Calculated properties

* B (space group R-3m): r2SCAN magnetic moment 0.00 μB/atom
* tetragonal DyCuPb (space group P4/nmm, #129): HISS (remark: doubtful: the cells may be in different spin or electronic states, so their differences needn't come from the stated change) magnetic moment 1.73 μB/atom
* monoclinic Ba₂CaF₈ (space group Cm, #8): r2SCAN magnetic moment 0.18 μB/atom
* K2SrCdSb2 (space group Pmc21): r2SCAN magnetic moment 0.00 μB/atom
* CuGaGe2N4 (space group I-4): r2SCAN magnetic moment 0.00 μB/atom
* Bi2RuO7 (space group P4mm): r²SCAN+rVV10 magnetic moment 0.00 μB/atom
* YInTe2 (space group P63/mmc): r²SCAN+rVV10 magnetic moment 0.00 μB/atom
* orthorhombic Ag₃WCl₈ (space group C222, #21): r²SCAN+U+rVV10 magnetic moment 0.08 μB/atom
* monoclinic NiTiSiO₅ (space group P2₁/c, #14): r²SCAN+U magnetic moment 0.00 μB/atom
* trigonal CsKRhF₆ (space group P3m1, #156), +1.5% shear, axes [0001] and [1-100]: HSE06 magnetic moment 0.11 μB/atom
* monoclinic Ti₆RuGa₃ (space group P2₁/m, #11): r2SCAN magnetic moment 0.00 μB/atom
* tetragonal Zr₈Fe₃Ge (space group P422, #89): r2SCAN magnetic moment 0.28 μB/atom
* hexagonal Co₁₂P₇ (space group P-6, #174): r2SCAN magnetic moment 0.00 μB/atom
* monoclinic CrNi₃As₄ (space group P2/m, #10): r2SCAN magnetic moment 0.00 μB/atom
* tetragonal Ti₂CrIr₂CuGa₂ (space group P-4m2, #115), under uniaxial strain of +1.5% in the [100] direction, other dimensions fixed: PBEsol magnetic moment 0.15 μB/atom
* cubic CrMnIrAl (space group F-43m, #216): r2SCAN magnetic moment 0.25 μB/atom
* tetragonal MoMnIr₂ (space group P4/mmm, #123): WC magnetic moment 0.27 μB/atom
* monoclinic TiVS₃Se (space group Pm, #6): r²SCAN+rVV10 magnetic moment 0.18 μB/atom
* rhombohedral BaAgAl₂ (space group R-3m, #166): r2SCAN magnetic moment 0.18 μB/atom
* Rb2MnBr2Cl2 (space group I4/mmm), 1 + 1 superlattice: PBEsol (remark: not the ground state) magnetic moment 0.71 μB/atom
* triclinic UNi₂P₂O₁₀ (space group P-1, #2): PBEsol magnetic moment 0.00 μB/atom
* In(CH2N2)(CH3PO3N2)(CH5PO3N2)2(OH)·2H2O (space group P1): HSE06+D3 magnetic moment 0.00 μB/atom
* tetragonal Co₈Al (space group I4/mmm, #139): r2SCAN magnetic moment 1.53 μB/atom
* rhombohedral LuCo₃ (space group R-3m, #166): r2SCAN magnetic moment 1.06 μB/atom
* V3CrB6 (space group Amm2): r2SCAN magnetic moment 0.00 μB/atom
* orthorhombic HfZr₂O₆ (space group Pbca, #61): r2SCAN magnetic moment 0.00 μB/atom
* hexagonal Zr₃Ti₂Sb₃ (space group P6₃/mcm, #193): r2SCAN magnetic moment 0.00 μB/atom
* trigonal Ti₆Sn₂O (space group P-3m1, #164): r2SCAN magnetic moment 0.00 μB/atom
* Cd2Re2O7 (space group Fd-3m): r2SCAN magnetic moment 0.00 μB/atom
* L12 Fe₃Ge: r2SCAN magnetic moment 1.95 μB/atom; vs experimental value: saturation moment per atom 1.65 μB (cubic)
* rhombohedral Ag₂OsBr₆ (space group R-3, #148): r²SCAN+rVV10 magnetic moment 0.00 μB/atom
* tetragonal Sc₄TiCd₅ (space group P4/mmm, #123): TM magnetic moment 0.12 μB/atom